First-principles data

r²SCAN gives BaAg2GeS4 [I-42m, #121] a conventional cell volume (16 atoms) of 379.4 Å³.
EAM (force field) predicts that Ni3Al [I4/mmm] has a conventional cell volume of 96.82 Å³, a number of formula units Z of 2 and a volume per atom of 12.10 Å³.
PBEsol gives Mg2Hg4S2Te3Se [Cm, #8] a conventional cell volume of 708.2 Å³ and a number of atoms in the cell of 24.
optB86b-vdW+U predicts that BeMn2O8 [P-3m1] has a conventional cell volume (11 atoms) of 136.7 Å³ and a volume per atom of 12.43 Å³.
PBEsol gives Sr2ZrRuO6 [I4/m] a conventional cell volume of 256.5 Å³, a number of formula units Z of 2 and a volume per atom of 12.82 Å³.
r²SCAN predicts that AuHf4Te8 [P3m1] has a conventional cell volume of 406.2 Å³ and a number of formula units Z of 1.
r²SCAN gives HoReB4 [Pbam] a conventional cell volume (24 atoms) of 245.8 Å³.
r²SCAN gives DyThNi4 [Pmmm, #47] a conventional cell volume (Z = 1) of 104.8 Å³ and a volume per atom of 17.47 Å³.
SevenNet-0 (machine-learned potential) gives Gd2AgZn [P4/mmm] a conventional cell volume of 96.64 Å³ and a number of formula units Z of 1.
r²SCAN+rVV10 predicts that NaLiTe [F-43m] has a conventional cell volume (12 atoms) of 330.7 Å³ and a volume per atom of 27.56 Å³.
HSE06 predicts that ordered Hf0.5Zr1.5Cu [P4mm, #99] has a conventional cell volume of 116.3 Å³, a number of atoms in the cell of 6 and a volume per atom of 19.38 Å³.
PBEsol gives MgAcReO6 [P312, #149] a conventional cell volume (Z = 1) of 124.4 Å³.
MACE-MPA-0+D3(BJ) (machine-learned potential) predicts that KNbWO6 [Imma, #74] has a conventional cell volume of 568.4 Å³ and a number of atoms in the cell of 36.
r²SCAN predicts that ordered AlP0.25Sb0.75 [Pmm2, #25] has a conventional cell volume of 215.9 Å³, a number of atoms in the cell of 8 and a volume per atom of 26.99 Å³.
HSE06 predicts that Ga3GeCN3 [Pm, #6] has a conventional cell volume (8 atoms) of 92.08 Å³.
r²SCAN predicts that Sc2Pt5Be2Al [P4/mbm, #127] has a conventional cell volume of 289.2 Å³ and a number of formula units Z of 2.